Calculated properties

Within optB88-vdW, SrSb2 [P21/m] is found to have an electronic density of states near the Fermi level (within about 0.2 eV) of 0.092 states/eV per atom.

V [Im-3m] (+1% biaxial strain in the (111) plane) was studied in TM, where its electronic density of states near the Fermi level (within about 0.2 eV) equals 1.770 states/eV per atom, its mean magnitude of the group velocity on the Fermi surface equals 3.916 10⁵ m/s, its strain energy equals 0.110 meV per atom and its ⟨σ∥⟩ (tension positive) equals 0.568 GPa.

Within TM, BaMn2PAs [I4mm] is found to have an electronic density of states near the Fermi level (within about 0.2 eV) of 0.605 states/eV per atom, a spin polarisation near the Fermi level of -19.42 % and a max. atomic spin moment ms of 1.764 μ_B.

Mo2Sn2C [P63/mmc] was studied in PBEsol, where its electronic density of states near the Fermi level (within about 0.2 eV) equals 0.499 states/eV per atom.

Within r2SCAN+rVV10, LaNiAl [C2/m] (+1.12% shear, axes [010] and [100]) is found to have an electronic density of states near the Fermi level (within about 0.2 eV) of 0.446 states/eV per atom, a strain energy of 0.452 meV per atom and a shear stress component of 0.627 GPa.

Within PBEsol, Pt2Sn [I4/mmm] is found to have an electronic density of states near the Fermi level (within about 0.2 eV) of 0.352 states/eV per atom and a mean magnitude of the group velocity on the Fermi surface of 10.46 10⁵ m/s.

Ir3Co2 [Cmmm] was studied in HSE06, where its electronic density of states near the Fermi level (within about 0.2 eV) equals 0.544 states/eV per atom, its spin polarisation near the Fermi level equals -5.67 % and its max. atomic spin moment ms equals 2.353 μ_B.

MnCo4Ga3 [R-3m] (under biaxial strain of -3.6% in the (0001) plane) was studied in LDA, where its electronic density of states near the Fermi level (within about 0.2 eV) equals 0.541 states/eV per atom, its spin polarisation near the Fermi level equals 45.55 % and its max. atomic spin moment ms equals 2.745 μ_B.